{"compound": "orthorhombic YGe3(131) surface", "space_group": "Cmcm", "method": "LDA", "surface energy [J/m^2]": 1.09}
{"compound": "orthorhombic SrYCuSe2S(001) surface", "space_group": "Cmcm", "system": "terminated by half a layer of SrCuS, with Se beneath", "method": "r²SCAN", "surface energy [J/m^2]": 0.64}
{"compound": "Fe2Ni5Ga", "space_group": "P4/mmm", "system": "(112) surface", "method": "r²SCAN", "surface energy [J/m^2]": 2.05}
{"compound": "monoclinic Mg8Pd2Zn(010) surface", "space_group": "C2/m", "system": "Mg8Pd2Zn-terminated, with Mg8Pd2Zn beneath", "method": "r²SCAN", "surface energy [J/m^2]": 0.95}
{"compound": "monoclinic ordered Sn0.125Ge0.875B3(110) surface", "space_group": "Cm", "method": "r²SCAN", "remark": "may be polar", "surface energy [J/m^2]": 2.14}
{"compound": "rhombohedral BaCa2V2O8(01-12) surface", "space_group": "R-3", "system": "O-terminated, with Ca, O and V beneath", "method": "r²SCAN", "surface energy [J/m^2]": 0.81}
{"compound": "tetragonal Hf4IrAs(101) surface", "space_group": "P4/mcc", "system": "4.2 Å slab", "method": "LDA", "remark": "doubtful: it includes the strain energy of another functional's geometry", "surface energy [J/m^2]": 2.06}
{"compound": "hexagonal Mn5Ni(10-10) surface", "space_group": "P-62m", "system": "14.8 Å slab", "method": "PBEsol", "remark": "doubtful", "surface energy [J/m^2]": 3.28}
{"compound": "monoclinic Rh16Pt7Cu(001) surface", "space_group": "Cm", "method": "r²SCAN", "surface energy [J/m^2]": 2.41}
{"compound": "orthorhombic NaNbO3 (sodium niobate)", "space_group": "Pnma", "system": "(011) slab", "method": "r²SCAN", "surface energy [J/m^2]": 0.22}
{"compound": "Ta10Co10AlGe9", "space_group": "P-4", "system": "(001) surface, no spin", "method": "r²SCAN", "surface energy [J/m^2]": 2.77}
{"compound": "orthorhombic ZrRh(021) surface", "space_group": "Cmcm", "system": "ZrRh-terminated, with Zr beneath", "method": "r²SCAN", "surface energy [J/m^2]": 2.11}